DFT results

Crystal; Space group; Theory; Current spin polarization P (majority minus minority) [%]; RMS Fermi velocity vF,rms [10⁵ m/s]; Smallest principal plasma frequency [eV]; ρλ product [10⁻¹⁶ Ω m²]; Best-axis resistivity scaling figure of merit ρ0 × λ [10⁻¹⁶ Ω m²]; Product of bulk resistivity and mean free path along the least favourable axis [10⁻¹⁶ Ω m²]
tetragonal IrZn₂; #139; r2SCAN+rVV10; 0.00; 8.69; 5.53; 12.8; 11.8; 13.3